As2LiPdSr2 in Amm2, No. 38 by PBEsol → volume of the unit cell (Z = 2) 276.0 Å³
C14H14N2O4S in P-1, No. 2 by r2SCAN+rVV10 → volume of the unit cell (Z = 2) 669.2 Å³